Within r2SCAN+rVV10, single-layer GaTe supported on Al(111) is found to have a unrelaxed work of separation of 0.328 J/m², a spacing of 3.365 Å and a work function of the contact of 4.106 eV.

Rb2Pt (Fm-3m) was studied in RPA@r2SCAN, where its energy of formation equals -0.05 eV/atom.

Within DFT (PBEsol), a thin (110)-oriented layer of MgMnRhPt intermetallic (about 9 Å thick, with Li for the outermost Mg) is found to have a mean distance to the nearest neighbour of 2.581 Å, a height between the outermost atoms of 7.140 Å and a distance from a replaced site to the nearest atom of the rest of the film of 2.698 Å.

Sc2Zr4O8Se2S (P-3m1) was studied in hybrid DFT (HSE06), where its calculated band gap equals 1.84 eV.

the samarium oxide Sm$_{2}$O$_{3}$ (Ia$\bar{3}$, no. 206) was studied in r2SCAN shifted to the HSE06 gap, where its onset of direct absorption at 10 per μm equals 5.93 eV, its direct absorption at 589 nm equals 0.00 per μm and its efficiency of an ideal solar cell 0.5 μm thick by direct absorption equals 0.0 %.

Within r2SCAN + SOC, hole carriers in Cd$_{3}$SiO$_{5}$ (P4/nmm, no. 129) is found to have a Seebeck coefficient at 900 K (doping 1e+18 per cm³) of 856 μV/K, a Seebeck coefficient at 900 K (doping 1e+19 per cm³) of 659 μV/K, a Seebeck coefficient at 900 K (doping 1e+20 per cm³) of 461 μV/K and a Seebeck coefficient at 900 K (doping 1e+21 per cm³) of 266 μV/K.

Within DFT (r2SCAN), a pair made of a Ga substitutional on Si and an interstitial O atom in 4H-SiC is found to have a transition level above valence band (+1/0) of 0.20 eV, a transition level above valence band (0/-1) of 1.26 eV and a transition level above valence band (-1/-3) of 2.33 eV.

Within DFT (r2SCAN), YTa$_{2}$Al$_{4}$ intermetallic (I4/mmm, no. 139) is found to have a states at the Fermi level of 0.38 per eV per atom.